First-principles data

La3In4Ge2 [C2/m], -3% biaxial strain in the (001) plane by r2SCAN -> maximum first-shell bond length around indium 2.808 angstrom, strain along the (001) plane normal 0.801 %